DFT results

CuIn3As2S2 [P-4m2] / r²SCAN / cell volume (Z = 1) 198.0 Å³ / volume per atom 24.75 Å³
Mn-Au-Sn compound MnAu3Sn4 [P-3m1, trigonal] / r²SCAN / cell volume (8 atoms) 179.5 Å³
lead tin selenide (PbSn5Se6) [C2/m, monoclinic] / HSEsol / cell volume 635.7 Å³ / number of atoms in the cell 24
gallium oxide (Ga6O) [R-3m, rhombohedral] / PBEsol / cell volume (hexagonal axes, 42 atoms) 856.7 Å³